[r2SCAN] monoclinic Ge₃Bi₆SbAs₂ (C2/m, #12): conventional cell volume (24 atoms) = 658.3 Å³, volume per atom = 27.43 Å³
[HSE06] orthorhombic Sc₄LiCu (Cmmm, #65): unit cell volume = 250.5 Å³, number of formula units Z = 2